With r²SCAN with HSE06 band edges, we obtain for Mn on Zn's site in SrZn2(AsO4)2 (P21/c) (site 4e at 0.43 0.07 0.72, in the growth that favours it most) (remark: further charges may be stable) a formation energy with Fermi level at valence band top (charge +3) of -2.75 eV, a formation energy with Fermi level at valence band top (charge +2) of -3.29 eV, a formation energy with Fermi level at valence band top (charge +1) of -2.23 eV, a formation energy with Fermi level at valence band top (charge 0) of 2.04 eV and a formation energy with Fermi level at valence band top (charge -1) of 4.59 eV.
Calculations on N on S's site in AgZn2InS4 (I-42m) (in the growth that favours it most) with r²SCAN with HSE06 band edges yield a formation energy with Fermi level at valence band top (charge +2) of 4.32 eV, a formation energy with Fermi level at valence band top (charge +1) of 4.52 eV, a formation energy with Fermi level at valence band top (charge 0) of 3.67 eV and a formation energy with Fermi level at valence band top (charge -1) of 4.31 eV.
With r²SCAN+rVV10 with HSE06 band edges, we obtain for a Sb-for-Ge substitution in tetragonal MgCdGe<sub>2</sub>As<sub>4</sub> (I-4) (2d (0, 0.5, 0.75), growth limit minimizing the defect's ΔH<sub>f</sub>) a formation energy with Fermi level at valence band top (charge +1) of 0.18 eV, a formation energy with Fermi level at valence band top (charge 0) of 1.28 eV and a formation energy with Fermi level at valence band top (charge -1) of 2.54 eV.
Calculations on an O self-interstitial in monoclinic SrSeO<sub>3</sub> (P2<sub>1</sub>/c) (at the defect's most favorable μ limit) with r²SCAN+rVV10 with HSE06 band edges (remark: further charges may be stable) yield a formation energy with Fermi level at valence band top (charge 0) of 0.91 eV and a formation energy with Fermi level at valence band top (charge -2) of 7.78 eV.
Calculations on an As-for-Se substitution in trigonal InSiSe<sub>3</sub> (P-31m) (at the defect's most favorable μ limit) with r²SCAN+rVV10 with HSE06 band edges yield a formation energy with Fermi level at valence band top (charge +3) of -0.79 eV, a formation energy with Fermi level at valence band top (charge +2) of -0.02 eV, a formation energy with Fermi level at valence band top (charge +1) of 0.40 eV, a formation energy with Fermi level at valence band top (charge 0) of 1.13 eV and a formation energy with Fermi level at valence band top (charge -1) of 1.94 eV.
With r²SCAN with HSE06 band edges, we obtain for a Ti-on-Sr antisite in tetragonal SrTiO<sub>3</sub> (I4/mcm) (at the defect's most favorable μ limit) (remark: further charges may be stable; By its imaginary polar vibration the perfect crystal would distort at 0 K, and these numbers are for the undistorted form) a formation energy with Fermi level at valence band top (charge +2) of -4.47 eV and a formation energy with Fermi level at valence band top (charge +1) of -1.73 eV.
With r²SCAN with HSE06 band edges, we obtain for the H interstitial in cubic Ag<sub>3</sub>AuSeS (I2<sub>1</sub>3) (at the defect's most favorable μ limit) a formation energy with Fermi level at valence band top (charge +1) of 0.68 eV, a formation energy with Fermi level at valence band top (charge 0) of 1.68 eV and a formation energy with Fermi level at valence band top (charge -1) of 3.03 eV.
Calculations on the H interstitial in tetragonal Ca<sub>3</sub>Al<sub>2</sub>O<sub>6</sub> (I4/mmm) (at the defect's most favorable μ limit) with r²SCAN with HSE06 band edges yield a formation energy with Fermi level at valence band top (charge +1) of -0.29 eV and a formation energy with Fermi level at valence band top (charge -1) of 3.00 eV.
Calculations on a Be self-interstitial in monoclinic ZnBe<sub>2</sub>Se<sub>3</sub> (Cc) (at the defect's most favorable μ limit) with r²SCAN with HSE06 band edges (remark: further charges may be stable) yield a formation energy with Fermi level at valence band top (charge +2) of -0.52 eV, a formation energy with Fermi level at valence band top (charge +1) of 1.94 eV, a formation energy with Fermi level at valence band top (charge 0) of 4.69 eV, a formation energy with Fermi level at valence band top (charge -1) of 7.32 eV, a formation energy with Fermi level at valence band top (charge -2) of 10.09 eV and a formation energy with Fermi level at valence band top (charge -3) of 14.09 eV.
With r²SCAN with HSE06 band edges, we obtain for interstitial Ca in CaSc2O4 (Cmcm) (in the growth that favours it most) (remark: further charges may be stable) a formation energy with Fermi level at valence band top (charge +2) of -3.38 eV and a formation energy with Fermi level at valence band top (charge 0) of 5.44 eV.
Calculations on O vacancy in Sr2GaTaO6 (I4/m) (site 4e at 0 0 0.25, in the growth that favours it most) with r²SCAN with HSE06 band edges (remark: further charges may be stable) yield a formation energy with Fermi level at valence band top (charge +2) of -4.80 eV, a formation energy with Fermi level at valence band top (charge +1) of -1.31 eV, a formation energy with Fermi level at valence band top (charge 0) of 2.14 eV, a formation energy with Fermi level at valence band top (charge -1) of 7.01 eV and a formation energy with Fermi level at valence band top (charge -2) of 12.05 eV.
Calculations on substitutional C in 2H-Si (at the defect's most favorable μ limit) with r²SCAN with HSE06 band edges yield a formation energy with Fermi level at valence band top (charge 0) of 2.14 eV.
With r²SCAN with HSE06 band edges, we obtain for a F-for-S substitution in hexagonal CaZnOS (P6<sub>3</sub>mc) (at the defect's most favorable μ limit) (remark: further charges may be stable) a formation energy with Fermi level at valence band top (charge +1) of -0.43 eV, a formation energy with Fermi level at valence band top (charge 0) of 2.50 eV and a formation energy with Fermi level at valence band top (charge -1) of 4.56 eV.
With r²SCAN+rVV10 with HSE06 band edges, we obtain for a C-for-Sb substitution in hexagonal SrCuSb (P6<sub>3</sub>/mmc) (at the defect's most favorable μ limit) a formation energy with Fermi level at valence band top (charge 0) of 3.07 eV and a formation energy with Fermi level at valence band top (charge -1) of 3.08 eV.
With r²SCAN+rVV10 with HSE06 band edges, we obtain for a Cl-for-Te substitution in sphalerite ZnTe (at the defect's most favorable μ limit) (remark: further charges may be stable) a formation energy with Fermi level at valence band top (charge +1) of 0.00 eV, a formation energy with Fermi level at valence band top (charge 0) of 2.14 eV and a formation energy with Fermi level at valence band top (charge -1) of 3.34 eV.
With r²SCAN with HSE06 band edges, we obtain for Cl on F's site in CaF2 (Fm-3m) (in the growth that favours it most) a formation energy with Fermi level at valence band top (charge +1) of -0.08 eV.